{"formula": "Rh4NiSi2", "sg": "R-3m", "xc": "PBEsol+DMFT", "electronic specific heat coefficient [mJ/(mol K²)]": 16.800}
{"formula": "PdRh2Ga3", "sg": "P4/mmm", "xc": "PBEsol+DMFT", "electronic specific heat coefficient [mJ/(mol K²)]": 5.430}
{"formula": "cubic ZrFe4Au", "sg": "F-43m, no. 216", "case": "ε_biax = -1% in the (001) plane", "xc": "PBEsol+DMFT", "electronic specific heat coefficient [mJ/(mol K²)]": 184.50}
{"formula": "K2ScTe3O12", "sg": "R-3m", "xc": "r2SCAN", "E above hull [meV per atom]": 38, "energy of cohesion [eV/atom]": 4.18, "electronic density of states at the Fermi level N(E_F) [per eV per atom]": 0.30, "bare linear specific-heat coefficient γ_b [mJ/(mol K²)]": 12.6, "crystallographic density D_x [g/cm3]": 4.29, "formation enthalpy with spin-orbit coupling [eV/atom]": -1.573}